Compound; Space group; Functional; Remark; ΔE_f [eV atom⁻¹]; measured
elpasolite Cs2NaScBr6; Fm-3m, no. 225; r2SCAN+rVV10; -; -2.04; -
CdGeO3 perovskite; Pnma, no. 62; r2SCAN; -; -1.56; -
TmAlB4; Pbam, no. 55; r2SCAN; -; -0.57; -
ThRhAu; P4/nmm, no. 129; r2SCAN; -; -0.86; -
Cs2FeO(PO4); C222_1, no. 20; r2SCAN+U; -; -2.26; -
CsCr2NS2; P4/mmm, no. 123; PBE; -; -0.72; -
BaFe3InO7; P312; r2SCAN; -; -1.99; -
SrCd2SbAs; P2_1/m, no. 11; r2SCAN+rVV10; -; -0.70; -
MgGdGe2; I41/amd; PBE+U; -; -0.46; -
CsKSn2F6; Fm-3m, no. 225; r2SCAN; -; -2.53; -
Li5OsIrSi3; R3m, no. 160; r2SCAN; -; -0.35; -
BaMoO3Cl2; P1, no. 1; r2SCAN+rVV10; -; -2.39; -
Pd2Al; Pnma, no. 62; r2SCAN; -; -0.83; -
NaAlPo2; I4/mcm, no. 140; HSEsol; -; -0.60; -
Sr2BiH; P4/nmm, no. 129; r2SCAN; -; -0.99; -
LiMn6Ga2Sn4; P6/mmm, no. 191; r2SCAN; -; -0.12; -
Li4S; I4_1/amd, no. 141; r2SCAN+rVV10; -; -0.80; -
CaRh2Si2; I4/mmm, no. 139; r2SCAN; doubtful: it includes the strain energy of another functional's geometry; -1.04; -
NaHg2InO4; C2/m, no. 12; r2SCAN+rVV10; -; -1.16; -
Sc2Pt2Sn; P3m1, no. 156; r2SCAN; -; -1.18; -
CuBe2AlSe4; Pc, no. 7; r2SCAN; -; -0.83; -
NaAlMoO5; Cc; r2SCAN; -; -2.48; -
P2O5; C2, no. 5; r2SCAN+rVV10; -; -2.12; P2O5 (phase not stated): formation enthalpy = -1506 kJ/mol (298 K)
TlCrO2; R-3m, no. 166; r2SCAN+U+rVV10; -; -1.66; -